## SrHf4(PO4)6 (R-3)
r2SCAN results
298 K rms displacement ⟨u_c²⟩^(1/2) of strontium atoms: 0.069 Å
square root of the mean-square displacement (MSD) of Sr along an axis normal to c at 298 K: 0.208 Å
298 K rms displacement ⟨u_c²⟩^(1/2) of hafnium atoms: 0.062 Å
square root of the mean-square displacement (MSD) of Hf along an axis normal to c at 298 K: 0.070 Å
298 K rms displacement ⟨u_c²⟩^(1/2) of phosphorus atoms: 0.076 Å
square root of the mean-square displacement (MSD) of P along an axis normal to c at 298 K: 0.072 Å

## Ba1 Ga2 O4 (Ama2)
PBEsol results
orientationally averaged electronic relative permittivity ε_r,∞: 3.513
isotropically averaged refractive index n(λ → ∞): 1.874

## Al3 Pt4 Ti1 Y2 (P-4m2)
r2SCAN results
density of states at the Fermi level: 0.63 per eV per atom

## Ni1 O1 Zr3 (Cmcm), at 300 K
r2SCAN results
phonon frequency at 50% of cumulative κ_lat (grain size 100 nm): 84 cm^-1
phonon frequency at 90% of cumulative κ_lat (grain size 100 nm): 158 cm^-1

## hexagonal SrNiO3, +0.8% biaxial strain in the (11-20) plane
PBEsol results
ΔE vs. the undeformed cell: 1.087 meV/atom
average of the two in-plane principal stresses (tension taken as positive): 1.840 GPa

## Si0.93Sr0.07O0.31N1.08 glass
r²SCAN+rVV10 results
remark: a learned potential made the glass
mass density: 3.111 g/cm^3
Young modulus: 210.950 GPa
average cation CN: 4.245
average bond length: 1.837 Å
per-atom formation energy: -1.489 eV per atom

## Li3La5Ti6Nb2O26 (P2)
r2SCAN results
ρ: 5.11 g/cm^3
energy relative to the most stable decomposition products: 32 meV/atom
cohesion energy: 6.66 eV per atom

## Pt3Al (Pm-3m), -3.6% biaxial strain in the (001) plane
PET-OMAD-S (machine-learned potential) results
ΔE vs. the undeformed cell: 41.86 meV/atom
average of the two in-plane principal stresses (tension taken as positive): -14.31 GPa

## PtSeS/HgI2 van der Waals heterostructure
r²SCAN+rVV10 with HSE06 band edges results
ΔE_c (PtSeS relative to HgI2): -0.672 eV

## Bi2GeO5 (Cmc21), holes
HSE06+SOC results
absolute Seebeck coefficient S(T = 600 K) at doping level N = 1e+18 cm⁻³: 752 μV/K
absolute Seebeck coefficient S(T = 600 K) at doping level N = 1e+19 cm⁻³: 554 μV/K
absolute Seebeck coefficient S(T = 600 K) at doping level N = 1e+20 cm⁻³: 358 μV/K
absolute Seebeck coefficient S(T = 600 K) at doping level N = 1e+21 cm⁻³: 180 μV/K

## Mn7 Ti5 (P-3m1)
r2SCAN results
remark: metallic, and in good metals electrons carry most of the heat
bulk modulus divided by modulus of rigidity: 0.91
P-wave velocity V_P: 5.06 km/s
transverse sound velocity: 3.38 km/s
average acoustic velocity: 3.70 km/s
Θ_D: 453 K
minimum phonon thermal conductivity: 1.1 W m⁻¹ K⁻¹

## Ba1 Cr1 F4 (C2/m)
r²SCAN+U results
pressure coefficient of the band gap dE_g/dP: -10.2 meV/GPa
theoretical bandgap volume deformation potential α_V: 0.37 eV
theoretical change in the smallest direct energy gap per unit volumetric strain: 1.79 eV
slope of ln(magnetic moment) vs. ln(volume): 0.03
bulk modulus B: 36.5 GPa

## VAu (C2/m)
r2SCAN results
shear elastic modulus: 41.0 GPa
Young modulus: 112 GPa
Poisson's ratio: 0.36
ρ: 13 g/cm^3
bulk modulus B: 133 GPa
elastic anisotropy (universal index): 0.82

## Ca1 Mg1 Sr1 (P4/nmm)
r2SCAN results
d_NN(Ca–Mg): 3.47 Å
d_NN(Sr–Mg): 3.69 Å

## Cr1 Fe3 Zr2 (Pm)
r2SCAN results
ρ: 7.29 g/cm^3

## C2 Ga1 Si1 Ti4 (P-6m2)
r2SCAN results
density of states at the Fermi level: 0.33 per eV per atom

## BaFeO3 (Pm-3m), -2.25% biaxial strain in the (001) plane, other dimensions held
HSE06 results
lowest zone-center optical phonon frequency (negative if imaginary): 162.7 cm^-1

## Ba3Hf2O7 (I4/mmm), interstitial O, in the growth that favours it most
r²SCAN with HSE06 band edges results
defect formation energy E^f for a mid-gap Fermi level: 1.43 eV

## Ag1 La1 Nb2 O7 (I-4m2)
r²SCAN shifted to the HSE06 gap results
refractive index n (λ → ∞): 2.11
clamped-ion dielectric permittivity ε(∞): 4.44
refractive index at 589 nm: 2.17
zero-frequency electronic birefringence Δn(0): 0.116
birefringence (λ = 589 nm): 0.127
direct absorption onset at α = 1 μm⁻¹: 4.47 eV

## C8H18Si2 (P21/c)
r²SCAN+rVV10 results
electron effective mass m_e* at 19° to [10−1]: 2.3 m_0
electron mass parallel to the b-axis: 2.6 m_0
electron effective mass m_e* at 7° to [101]: 4.9 m_0

## Ba1 P1 Te3 (P21/c)
HSE06 results
theoretical band gap: 1.79 eV

## Mg1 O6 W1 Zr1 (P42nm)
r2SCAN results
m_e*: 2.20 m_0

## Au2 S3 Si1 (Cc)
vdW-DF-C09 results
theoretical lowest direct band-gap energy E_dir: 1.670 eV

## Ta1 Ti2 Zn1 (P4/mmm)
PBEsol results
lowest zone-center optical phonon frequency (negative if imaginary): 136.5 cm^-1